compound & symmetry & case & functional & result & measured \\
\hline
Cu1 O1 & P4_2/mmc & - & r²SCAN & hole effective mass in the ab plane 1.7 m0; c-axis hole effective mass 1.2 m0 & Cu1 O1 (monoclinic, C2/c): hole mass 0.5 m_e (polycrystal, 4.2 K, polaron mass, photoexcited holes, 35 GHz, cyclotron resonance) \\
TlYBi2O6 & R3 & - & r2SCAN shifted to the HSE06 gap & static refractive index n(0) 2.28; ε∞ 5.18; n(589 nm) 2.38; long-wavelength Δn 0.083; birefringence at 589 nm 0.108; Vd 16 & - \\
Br1 Pb4 Sb1 Se2 & I4/mmm & - & r²SCAN & formation energy per atom -0.53 eV per atom & - \\
C12H12Cl2CuN4O10 & P-1 & - & r2SCAN+rVV10 & rigidity modulus 5.6 GPa; elastic modulus 15.2 GPa; Poisson's ratio 0.35; D_calc 1.99 g/cm^3; B 14.0 GPa; universal anisotropic index 8.6 & - \\
Fe1 Mn1 Sn1 Ti1 & F-43m & - & r²SCAN & Re(ε) at 633 nm 3.8; ε″(633 nm) 26 & - \\
Al1 In1 P1 Sb1 & P3m1 & tin incorporated on the antimony sublattice (next to 1 Al and 3 In), on 1 of 18 sublattice sites & SevenNet-l3i5 (machine-learned potential) & ΔE_sub 0.33 eV & - \\
Ti2CoAl3 & Pmm2 & - & r²SCAN & cell volume per atom 14.6 Å³ per atom & - \\
Co1 O7 P2 Zn1 & P1 & - & GGA-PBEsol & nearest-neighbor distance averaged over all atoms 1.606 Å; mean distance between the cobalt site and the 5 closest atoms 2.027 Å & - \\
3R-WS2 & - & - & r2SCAN+rVV10 and r2SCAN & Raman shift Δν̃ of the most intense peak 356 cm-1; strongest Raman peak area as % of total spectral area 56; Raman scattering efficiency of the most intense mode 1800 ×10⁻⁹ per cm per sr; Raman efficiency summed over all modes 3300 ×10⁻⁹ per cm per sr; average high-frequency dielectric constant ε∞ 10.71 & electronic permittivity 6.8 (3R, along c, from reflectance at 0.83 um, at liquid-nitrogen temperature) \\
Bi1 Ga1 O6 Te1 & P312 & holes & r2SCAN + spin-orbit coupling & (PF/τ)_max (600 K, abs(S) ≥ 100 μV/K) 24 ×10¹⁰ W/(m K² s) & - \\
Mg2Ta2FeCoIr2 & P-4m2 & - & r²SCAN & D(EF) with spin-orbit interaction 0.41 per eV per atom; cohesive energy including spin-orbit coupling 5.44 eV per atom & - \\
Al1 Ga5 In2 P8 & P3m1 & neutral phosphorus vacancy (site 6 of 8), 48-atom simulation cell & HSE & calculated HOMO-LUMO gap 0.000 eV; maximum atom-resolved spin moment 0.116 Bohr magnetons & - \\